First-principles data

- PuCl2F2 (#65): r2SCAN+rVV10 volume per atom 22 Å³ per atom
- BaCdIO6 (P312): r2SCAN meta-GGA ΔH_f -1.2 eV per atom
- Cu2Al2SeS3 (C2): r2SCAN shifted to the HSE06 gap direct optical absorption onset E_onset at 1 μm⁻¹ 3.08 eV, computed absorption onset relative to the band gap 0.22 eV, direct optical absorption onset E_onset at 10 μm⁻¹ 4.04 eV, 589 nm absorption coefficient due to k-conserving transitions 0.00 per μm, ideal solar cell efficiency for a 0.5 μm thick absorber with direct absorption only 4.2 %
- EuNaP2O7 (#14): r2SCAN meta-GGA linear pressure coefficient of E_g 51.9 meV/GPa, computed hydrostatic deformation potential of the gap (dE_g/dlnV) -3.99 eV, computed slope of the minimum direct gap vs. ln(V/V_0) -4.02 eV, d ln μ/d ln V of the magnetic moment μ 0.17, inverse volume compressibility 76.9 GPa
- (100) FeOSe surface (#14), outermost layer Se, subsurface Fe: r2SCAN meta-GGA surface energy 0.3 J m-2
- TaZn2N3 (#36), at 300 K: r2SCAN meta-GGA lattice contribution to the thermal conductivity 23 W/(m K), lattice thermal conductivity κ_l in the absence of isotopic disorder 24 W/(m K), lattice thermal conductivity at a grain size of 100 nm 11 W/(m K), thermal diffusivity of the lattice 9.1 mm²/s, volumetric heat capacity at constant volume 2.50 MJ/(m³ K), specific-heat-weighted anharmonic phonon linewidth in percent of frequency 0.82
- USi3 (#221): r2SCAN meta-GGA phonon cutoff frequency 333 cm-1, mean phonon frequency 219 cm-1, first-moment Debye temperature 420 K, widest phononic band gap 99 cm-1, zero-point energy 40.8 meV atom⁻¹, specific heat at constant volume at 298 K 0.279 kJ/(kg K)
- zincite (ZnO), nearest-neighbor V_O–Li_Zn pair: PBE0 (remark: Li_Zn probably holds its hole too weakly here) binding energy ((Li_Zn–V_O)^• formed from Li_Zn′ + V_O^••, > 0 is attractive) 1.40 eV, binding energy ((Li_Zn–V_O)′ formed from Li_Zn′ + V_O^×, > 0 is attractive) 0.21 eV
- SnMg6O8 (#225), V_O, site 24e at 0.24 0 0: r2SCAN with HSE06 band edges (remark: further charges may be stable; The perfect crystal gains by a distortion that a defect or a carrier set off in another calculation, so it is probably unstable at 0 K, and these numbers are for the undistorted form) number of unpaired electrons (q = +2) 0.00, number of unpaired electrons (q = +1) 1, number of unpaired electrons (q = 0) 0.00
- BaIr8P4 (I4/m), (110) surface, 14.6 Å film: HSEsol computed energy band gap 0.0 eV
- AuO (#14): r2SCAN meta-GGA C11 151 GPa, C12 89.4 GPa, C13 94.0 GPa, C22 80.9 GPa, C23 70.8 GPa, C33 179 GPa
- GaAuLaCa (#216): HSEsol volume per atom 25 Å³ per atom
- Li2Si3O7 (#57), at 600 K: r2SCAN meta-GGA ω at 50% κ_ph accumulation 125 cm-1, ω at 90% κ_ph accumulation 548 cm-1
- C15H14O2 (P-1): r2SCAN+rVV10 energy above the convex hull 158 meV atom⁻¹, atomization energy per atom 5.12 eV per atom, mass density 1.34 g cm⁻³
- Cd3O2S (#9): r2SCAN meta-GGA mean optical dielectric constant 6.55
- C10H10O3 (#2): r2SCAN+rVV10 energy above the convex hull 195 meV atom⁻¹, atomization energy per atom 5.02 eV per atom, mass density 1.46 g cm⁻³
- SrCa2LaS4 (P2/m): r2SCAN meta-GGA real part of the dielectric function at 633 nm 2.0, imaginary permittivity ε″ at 633 nm 1.0
- Ta2Sr2O7 (#63): r2SCAN meta-GGA CBM effective mass 0.91 m_e
- Ba2Hf3O8 (C2/m), Ba on Hf's site, site 4h at 0 0.26 0.5: r2SCAN with HSE06 band edges ZPL energy for electron capture by the -1 charge state 3.98 eV, Franck-Condon shift d_FC for capture of an electron by a center of charge -1 1.33 eV, average vibrational quantum for electron capture by a centre of charge -1 48 meV, lower bound on the electron–phonon coupling strength (Huang–Rhys S) for electron capture at defect charge -1 27.9, classical CC-diagram barrier to nonradiative electron trapping by a defect of charge -1 1.33 eV, E_em (radiative e⁻ capture, initial charge -1) 2.66 eV
- wurtzite-stannite HgCu2GeS4, V_Cu: r2SCAN with HSE06 band edges transition level ε(0/1-) measured from the VBM 0.05 eV, transition level ε(0/1-) measured down from the CBM 1.13 eV
- Lu2Ba3Se6 (#139): DFT-LDA direction-averaged hole mass m_h (harmonic mean) 0.511 m_e
- ZrBaF6 (#148): r2SCAN meta-GGA average Bader volume per Ba atom 23.4 Å^3, average Bader volume per Zr atom 9.8 Å^3, average Bader volume per F atom 14.3 Å^3
- Ga2Cr2SeS5 (#8), spins ferromagnetic: r2SCAN meta-GGA (remark: doubtful: it includes the strain energy of another functional's geometry) ΔH_f -0.9 eV per atom
- SrLiN (#131), V_N^×: r2SCAN meta-GGA (remark: unsure) change in net magnetic moment per vacancy 0.00 Bohr magnetons
- TiZr2TaN4 (#25): HSE06 hybrid DFT volume per atom 11 Å³ per atom
- ScY3O6 (#148): r2SCAN meta-GGA mass density 4.80 g cm⁻³, ΔE vs. competing phases -5 meV atom⁻¹, atomization energy per atom 7.22 eV per atom
- Sc2Ru3Sn5 (I-43m): HSE06 hybrid DFT computed energy band gap 0.0 eV
- TiSeO3F2 (P21/c): r2SCAN+rVV10 CBM effective mass 11.00 m_e
- beta-GaLiO2: HSE06 hybrid DFT ΔH_f -2.1 eV per atom
- Y3Ni2Ge7 (Cmmm): r2SCAN meta-GGA lightness (L*) 81, a* value 2, CIELAB yellow-blue coordinate b* 5, CIELAB chroma 5
- SrS2C2N2 (#15): r2SCAN meta-GGA Sr-projected mean phonon frequency 112 cm-1, C-projected mean phonon frequency 757 cm-1, N-projected mean phonon frequency 550 cm-1, S-projected mean phonon frequency 230 cm-1
- Al4PtCo3 (#146): PET-OMat-S (machine-learned potential) volume per atom 13 Å³ per atom